Simulation summary

Formula	Symmetry	Functional	Result
Rh2CoNiTi4	P4/mmm	PET-OMat-S (machine-learned potential)	unit cell volume (8 atoms) 114.4 Å³
GaB2N2P	P3m1	MACE-MPA-0 (machine-learned potential)	unit cell volume (6 atoms) 57.87 Å³
rock-salt tin telluride	-	revPBE	unit cell volume 269.2 Å³; number of atoms in the cell 8
TaNiAl2	I4/mmm	DFT (PBE)	unit cell volume 119.0 Å³; number of formula units Z 2; volume per atom 14.87 Å³
La4CoMn3O12	P-1	r2SCAN+U	unit cell volume 240.6 Å³; number of formula units Z 1
Lu3Ni7B2	P6_3/mmc	DFT (PBE)	unit cell volume 307.2 Å³; number of atoms in the cell 24; volume per atom 12.80 Å³
Mg2Cd3S2Te3	R3m	MACE-MPA-0 (machine-learned potential)	unit cell volume (hexagonal axes) 942.3 Å³; number of formula units Z 3
WPdGe	P-62m	rSCAN	unit cell volume (9 atoms) 135.3 Å³; volume per atom 15.03 Å³
VGa	Cmcm	DFT (PBEsol)	unit cell volume 109.9 Å³; number of formula units Z 4
K3NaTe2O8	P-3m1	SevenNet-0+D3(BJ) (machine-learned potential)	unit cell volume (14 atoms) 246.3 Å³; volume per atom 17.59 Å³
YNiAl	P-62m	r2SCAN meta-GGA	unit cell volume 162.5 Å³; number of formula units Z 3
Ca2Tc6Zn7	P31m	r2SCAN meta-GGA	unit cell volume 266.7 Å³; number of atoms in the cell 15
Sn3Ge5	P-43m	DFT (PBEsol)	unit cell volume 216.7 Å³; number of formula units Z 1
CoPt3	I4/mmm	DFT (PBEsol)	unit cell volume 112.6 Å³; number of formula units Z 2; volume per atom 14.07 Å³
Li6AsPO8	Pm	r2SCAN meta-GGA	unit cell volume (16 atoms) 159.4 Å³; volume per atom 9.964 Å³
Cs3ZnBr5	I4/mcm	PET-OMAD-S (machine-learned potential)	unit cell volume 1357 Å³; number of formula units Z 4; volume per atom 37.70 Å³
HfTi7B4N4	Cm	r2SCAN meta-GGA	unit cell volume (32 atoms) 332.6 Å³
NaSmO2	I41/amd	r2SCAN meta-GGA	unit cell volume (16 atoms) 234.6 Å³
Sr2Rh3Mg	R-3m	BEEF-vdW	unit cell volume (hexagonal axes, Z = 3) 376.9 Å³
LiDyPb2	P4/mmm	DFT (PBEsol)	unit cell volume (Z = 1) 97.96 Å³
K2NbO3(OH)	P2_1	r2SCAN meta-GGA	unit cell volume 215.4 Å³; number of atoms in the cell 16
CaCdGa3	I-4m2	PET-MAD-S 1.6 (machine-learned potential)	unit cell volume (Z = 2) 208.9 Å³; volume per atom 20.89 Å³
MgFeO2	P4/mmm	r2SCAN meta-GGA	unit cell volume 38.20 Å³; number of formula units Z 1
Sn3Pb3C4Ge2	Cm	HSE06 hybrid DFT	unit cell volume (24 atoms) 496.7 Å³
CdTeSe2	C2/m	r2SCAN+D3(BJ)	unit cell volume (8 atoms) 207.6 Å³
Pd3Ni13	P-6m2	MEAM (force field)	unit cell volume 188.9 Å³; number of atoms in the cell 16
pyroxene SrCoGe2O6	-	PET-OMat-S (machine-learned potential)	unit cell volume 522.2 Å³; number of atoms in the cell 40; volume per atom 13.06 Å³
CaBiS3	C2/m	DFT-LDA	unit cell volume (Z = 4) 517.1 Å³
Ba8Y4CuMo3O24	I4/m	HSE06 hybrid DFT	unit cell volume 1182 Å³; number of formula units Z 2; volume per atom 14.78 Å³
HfWN2	P-6	MACE-MPA-0 (machine-learned potential)	unit cell volume (Z = 3) 138.0 Å³
ordered SnP0.5As0.5	R3m	DFT (PBEsol)	unit cell volume (hexagonal axes) 373.8 Å³; number of atoms in the cell 12; volume per atom 31.15 Å³
ReVB2	Amm2	DFT (PBEsol)	unit cell volume 74.48 Å³; number of formula units Z 2